| Compound | Space group | Theory | Remark | Result |
|---|---|---|---|---|
| K$_4$Zn$_4$As$_2$BiSb | I4mm | HSE06 | - | cell volume 654.5 Å³; number of formula units Z 2; volume per atom 27.27 Å³ |
| Sr$_3$GeO$_5$ | P$\bar{4}$3m | PBEsol | - | cell volume 146.8 Å³; number of atoms in the cell 9; volume per atom 16.31 Å³ |
| CsLiCl2 | C2/c | r2SCAN+rVV10 | - | cell volume (32 atoms) 924.8 Å³ |
| Nd3CuAl5 | Imma | r2SCAN | - | cell volume (Z = 4) 748.8 Å³ |
| Ta$_3$NbS$_2$ | P4mm | r2SCAN+rVV10 | - | cell volume 101.4 Å³; number of formula units Z 1; volume per atom 16.90 Å³ |
| HfTiVN$_3$ | P3m1 | PET-OMat-S (machine-learned potential) | - | cell volume (Z = 1) 60.74 Å³ |
| Ba$_2$BiInO$_6$ | R$\bar{3}$ | HSE06 | - | cell volume (hexagonal axes) 450.0 Å³; number of atoms in the cell 30 |
| Na$_3$LaBi$_2$S$_6$ | C2/m | r2SCAN | - | cell volume (Z = 2) 586.6 Å³ |
| Co3Ni | P63/mmc | PET-OMat-S (machine-learned potential) | - | cell volume 86.20 Å³; number of formula units Z 2 |
| Zn$_5$S$_3$SeTe | Imm2 | PBEsol | - | cell volume 429.1 Å³; number of formula units Z 2; volume per atom 21.46 Å³ |
| Hg$_3$SeTe$_2$ | P3m1 | LDA | - | cell volume (Z = 1) 191.3 Å³; volume per atom 31.88 Å³ |
| iron distannide | I4/mcm | SevenNet-l3i5 (machine-learned potential) | not the ground state | cell volume 229.8 Å³; number of atoms in the cell 12 |
| HfTi$_2$CN$_2$ | P$\bar{3}$m1 | r2SCAN | - | cell volume (6 atoms) 63.14 Å³; volume per atom 10.52 Å³ |
| TiNbC$_2$ | R$\bar{3}$m | PBE | - | cell volume (hexagonal axes, 12 atoms) 128.8 Å³; volume per atom 10.73 Å³ |
| hafnium silicate | C2 | PBE | - | cell volume 489.3 Å³; number of atoms in the cell 24; volume per atom 20.39 Å³ |
| NaSr$_3$BiO$_6$ | R$\bar{3}$c | r2SCAN | - | cell volume (hexagonal axes) 1007 Å³; number of formula units Z 6 |